| formula | symmetry | case | theory | remark | result |
|---|---|---|---|---|---|
| zinc blende GaSb | F-43m | oxygen incorporated on the antimony sublattice (OSb), in the growth regime where the defect forms most readily | r2SCAN+rVV10 with HSE06 band edges | - | ΔEf(q = -1) with the Fermi energy at the VBM 3.33 eV; ΔEf(q = -2) with the Fermi energy at the VBM 3.99 eV; ΔEf(q = -3) with the Fermi energy at the VBM 4.81 eV |
| NaTiBr4 | P2/m | - | HSE06 | - | theoretical smallest valence-to-conduction band separation at the same k-point 2.86 eV |
| GaNiZnO4 | C2/c | - | r2SCAN+U | - | high-frequency edge of the phonon DOS 691 cm-1; average phonon wavenumber 378 cm-1; Debye temperature from the mean phonon frequency 726 K; largest phonon band gap 0 cm-1; zero-point energy 70.3 meV/atom; specific heat cv at 298 K 0.506 J g⁻¹ K⁻¹ |
| Zn2Ag2Y | C2/m | - | r2SCAN | - | unscreened free-carrier plasma energy ħω_p 5.03 eV; smallest principal Drude plasma energy ħω_p 4.35 eV; lowest plasmon energy 10.86 eV; plasmonic figure of merit −ε′/ε″ at 633 nm 0.23; solar absorptivity of the opaque material 38 %; visible light transmittance of a 10 nm film 29 % |
| C11H13ClN2O | P-1 | +1.5% uniaxial strain along [100], other dimensions held | r2SCAN+D3(BJ) | doubtful | conduction-band effective mass 5.00 mₑ |
| Ge3Si13 | P1 | As on Ge's site, site 1a at 0.87 0.55 0.73 | r2SCAN with HSE06 band edges | further charges may be stable | (0/+1) charge transition level above the VBM 1.08 eV; (0/+1) charge transition level below the CBM 0.03 eV |
| Be2SiO4 | R-3 | electron transport | r2SCAN with spin–orbit coupling | - | Seebeck coefficient at 300 K and a carrier concentration of 1e+18 cm⁻³ -407 μV K⁻¹; Seebeck coefficient at 300 K and a carrier concentration of 1e+19 cm⁻³ -216 μV K⁻¹; Seebeck coefficient at 300 K and a carrier concentration of 1e+20 cm⁻³ -70 μV K⁻¹ |
| Ti8C7 | Fm-3m | dilute limit of Cu doping | r2SCAN | - | Cu solution enthalpy 2.51 eV; solution enthalpy ΔH_sol of Cu at the solid solubility limit 2.51 eV; Cu solute misfit volume ΔV 10.6 Å3; ΔH_sol(saturation) − ΔH_sol(elemental reference) 0.00 eV |
| CuScSe2 | R-3m | - | rev-vdW-DF2 | doubtful: the pseudopotential, basis or grid may have caused an error | lowest zone-center optical phonon frequency (negative if imaginary) 93.76 cm-1 |
| Sn2CaCs2S4 | C2/m | - | HSE06 | - | theoretical band gap Eg 1.6 eV |
| Ba3V2Se8 | R-3m | - | r2SCAN with spin–orbit coupling | The undoped crystal's own electrons and holes change the coefficient by 10 μV/K or more up to 10¹⁸ per cm³ at 900 K, and the second set's often at heavier doping and lower temperature too. Those values hang on the gap, and on giving electrons and holes the same relaxation time. r2SCAN usually makes a gap too narrow. HSE06 gives these bands a gap of 1.50 eV | intrinsic conductivity per unit relaxation time (σ/τ) at T = 600 K 0.0013 ×10¹⁸ per Ω m s; intrinsic conductivity per unit relaxation time (σ/τ) at T = 900 K 0.043 ×10¹⁸ per Ω m s |
| Ni9VMg2 | P4/mmm | - | r2SCAN | - | modulus of elasticity in shear 91.8 GPa; Young's modulus 234 GPa; Poisson ratio 0.28; density 7.62 g/cm^3; bulk modulus −V(∂P/∂V) 174 GPa; elastic anisotropy (universal index) 1.0 |